Calculated properties

r2SCAN + SOC run on monoclinic O5SeW (Cc), holes in the valence band finished: Seebeck coefficient at 300 K and a carrier concentration of 1e+18 cm⁻³ = 665 uV/K, Seebeck coefficient at 300 K and a carrier concentration of 1e+19 cm⁻³ = 467 uV/K, Seebeck coefficient at 300 K and a carrier concentration of 1e+20 cm⁻³ = 270 uV/K, Seebeck coefficient at 300 K and a carrier concentration of 1e+21 cm⁻³ = 92 uV/K
r2SCAN + SOC run on monoclinic La2O5Se2Ti2 (C2/m), CB electrons (remark: The undoped crystal's own electrons and holes change the coefficient by 10 μV/K or more up to 10¹⁹ per cm³ at 900 K, and the second set's often at heavier doping and lower temperature too. Those values hang on the gap, and on giving electrons and holes the same relaxation time. r2SCAN usually makes a gap too narrow. HSE06 gives these bands a gap of 1.50 eV) finished: Seebeck coefficient at 300 K and a carrier concentration of 1e+18 cm⁻³ = -541 uV/K, Seebeck coefficient at 300 K and a carrier concentration of 1e+19 cm⁻³ = -344 uV/K, Seebeck coefficient at 300 K and a carrier concentration of 1e+20 cm⁻³ = -157 uV/K
HSE06 + SOC run on tetragonal Cs2In3 (I4/mmm), holes in the valence band finished: Seebeck coefficient at 300 K and a carrier concentration of 1e+18 cm⁻³ = -43 uV/K, Seebeck coefficient at 300 K and a carrier concentration of 1e+19 cm⁻³ = 260 uV/K, Seebeck coefficient at 300 K and a carrier concentration of 1e+20 cm⁻³ = 106 uV/K, Seebeck coefficient at 300 K and a carrier concentration of 1e+21 cm⁻³ = 21 uV/K
r2SCAN + SOC run on triclinic Ag2AsO6V (P-1), holes in the valence band (remark: The undoped crystal's own electrons and holes change the coefficient by 10 μV/K or more up to 10¹⁸ per cm³ at 900 K, and the second set's often at heavier doping and lower temperature too. Those values hang on the gap, and on giving electrons and holes the same relaxation time. r2SCAN usually makes a gap too narrow. HSE06 gives these bands a gap of 2.88 eV; The holes are so heavy that they may hop rather than move in bands, which the calculation assumes) finished: Seebeck coefficient at 300 K and a carrier concentration of 1e+18 cm⁻³ = 742 uV/K, Seebeck coefficient at 300 K and a carrier concentration of 1e+19 cm⁻³ = 544 uV/K, Seebeck coefficient at 300 K and a carrier concentration of 1e+20 cm⁻³ = 346 uV/K, Seebeck coefficient at 300 K and a carrier concentration of 1e+21 cm⁻³ = 152 uV/K
r2SCAN + SOC run on triclinic C9H7NaO7 (P-1), holes in the valence band finished: Seebeck coefficient at 300 K and a carrier concentration of 1e+18 cm⁻³ = 674 uV/K, Seebeck coefficient at 300 K and a carrier concentration of 1e+19 cm⁻³ = 476 uV/K, Seebeck coefficient at 300 K and a carrier concentration of 1e+20 cm⁻³ = 278 uV/K, Seebeck coefficient at 300 K and a carrier concentration of 1e+21 cm⁻³ = 84 uV/K
r2SCAN + SOC run on monoclinic CaSc2Se4 (P2/m), holes in the valence band (remark: The undoped crystal's own electrons and holes change the coefficient by 10 μV/K or more up to 10¹⁸ per cm³ at 900 K, and the second set's often at heavier doping and lower temperature too. Those values hang on the gap, and on giving electrons and holes the same relaxation time. r2SCAN usually makes a gap too narrow. HSE06 gives these bands a gap of 1.42 eV) finished: Seebeck coefficient at 300 K and a carrier concentration of 1e+18 cm⁻³ = 405 uV/K, Seebeck coefficient at 300 K and a carrier concentration of 1e+19 cm⁻³ = 217 uV/K, Seebeck coefficient at 300 K and a carrier concentration of 1e+20 cm⁻³ = 85 uV/K, Seebeck coefficient at 300 K and a carrier concentration of 1e+21 cm⁻³ = 33 uV/K
HSE06 + SOC run on monoclinic BiCuO2 (C2/m), CB electrons finished: Seebeck coefficient at 300 K and a carrier concentration of 1e+18 cm⁻³ = -391 uV/K, Seebeck coefficient at 300 K and a carrier concentration of 1e+19 cm⁻³ = -202 uV/K, Seebeck coefficient at 300 K and a carrier concentration of 1e+20 cm⁻³ = -63 uV/K
HSE06 + SOC run on 3R-molybdenum sulfide selenide, CB electrons finished: Seebeck coefficient at 300 K and a carrier concentration of 1e+18 cm⁻³ = -619 uV/K, Seebeck coefficient at 300 K and a carrier concentration of 1e+19 cm⁻³ = -422 uV/K, Seebeck coefficient at 300 K and a carrier concentration of 1e+20 cm⁻³ = -238 uV/K, Seebeck coefficient at 300 K and a carrier concentration of 1e+21 cm⁻³ = -85 uV/K
r2SCAN + SOC run on C2H10Ce2F10N2 (C2/c), electrons (remark: The electrons are so heavy that they may hop rather than move in bands, which the calculation assumes) finished: Seebeck coefficient at 300 K and a carrier concentration of 1e+18 cm⁻³ = -827 uV/K, Seebeck coefficient at 300 K and a carrier concentration of 1e+19 cm⁻³ = -628 uV/K, Seebeck coefficient at 300 K and a carrier concentration of 1e+20 cm⁻³ = -430 uV/K, Seebeck coefficient at 300 K and a carrier concentration of 1e+21 cm⁻³ = -231 uV/K
HSE06 + SOC run on orthorhombic Ag2Se4SnSr (I222), holes in the valence band finished: Seebeck coefficient at 300 K and a carrier concentration of 1e+18 cm⁻³ = 365 uV/K, Seebeck coefficient at 300 K and a carrier concentration of 1e+19 cm⁻³ = 179 uV/K, Seebeck coefficient at 300 K and a carrier concentration of 1e+20 cm⁻³ = 53 uV/K
r2SCAN + SOC run on rhombohedral Ca8Sb6Sr (R-3), holes in the valence band finished: Seebeck coefficient at 300 K and a carrier concentration of 1e+18 cm⁻³ = 439 uV/K, Seebeck coefficient at 300 K and a carrier concentration of 1e+19 cm⁻³ = 247 uV/K, Seebeck coefficient at 300 K and a carrier concentration of 1e+20 cm⁻³ = 91 uV/K, Seebeck coefficient at 300 K and a carrier concentration of 1e+21 cm⁻³ = 23 uV/K
HSE06 + SOC run on orthorhombic Mg3S2Se (Immm), CB electrons finished: Seebeck coefficient at 300 K and a carrier concentration of 1e+18 cm⁻³ = -443 uV/K, Seebeck coefficient at 300 K and a carrier concentration of 1e+19 cm⁻³ = -250 uV/K, Seebeck coefficient at 300 K and a carrier concentration of 1e+20 cm⁻³ = -91 uV/K, Seebeck coefficient at 300 K and a carrier concentration of 1e+21 cm⁻³ = -23 uV/K
HSE06 + SOC run on ilmenite CdTiO3 (R-3), holes finished: Seebeck coefficient at 300 K and a carrier concentration of 1e+18 cm⁻³ = 773 uV/K, Seebeck coefficient at 300 K and a carrier concentration of 1e+19 cm⁻³ = 575 uV/K, Seebeck coefficient at 300 K and a carrier concentration of 1e+20 cm⁻³ = 378 uV/K, Seebeck coefficient at 300 K and a carrier concentration of 1e+21 cm⁻³ = 187 uV/K
r2SCAN + SOC run on rhombohedral O8Sr3Ta2 (R-3m), CB electrons finished: Seebeck coefficient at 300 K and a carrier concentration of 1e+18 cm⁻³ = -389 uV/K, Seebeck coefficient at 300 K and a carrier concentration of 1e+19 cm⁻³ = -200 uV/K, Seebeck coefficient at 300 K and a carrier concentration of 1e+20 cm⁻³ = -62 uV/K
HSE06 + SOC run on KMo3Se3 (P63/m), electrons finished: Seebeck coefficient at 300 K and a carrier concentration of 1e+18 cm⁻³ = -2 uV/K, Seebeck coefficient at 300 K and a carrier concentration of 1e+19 cm⁻³ = -7 uV/K, Seebeck coefficient at 300 K and a carrier concentration of 1e+21 cm⁻³ = -17 uV/K
r2SCAN + SOC run on orthorhombic palladium disulfide, holes in the valence band (remark: The undoped crystal's own electrons and holes change the coefficient by 10 μV/K or more up to 10¹⁹ per cm³ at 300 K, up to 10²⁰ at 600 K and up to 10²⁰ at 900 K, and the second set's often at heavier doping and lower temperature too. Those values, of which some even have their sign reversed, hang on the gap, and on giving electrons and holes the same relaxation time. r2SCAN usually makes a gap too narrow. HSE06 gives these bands a gap of 0.86 eV) finished: Seebeck coefficient at 300 K and a carrier concentration of 1e+18 cm⁻³ = -36 uV/K, Seebeck coefficient at 300 K and a carrier concentration of 1e+19 cm⁻³ = 89 uV/K, Seebeck coefficient at 300 K and a carrier concentration of 1e+20 cm⁻³ = 119 uV/K, Seebeck coefficient at 300 K and a carrier concentration of 1e+21 cm⁻³ = 27 uV/K